PdPt3Ge2Si2 (space group #6), [001] axis strained uniaxially by +0.8% by r²SCAN => longest distance from Ge to its first shell of neighbours 2.952 Å, mean transverse strain -0.272 %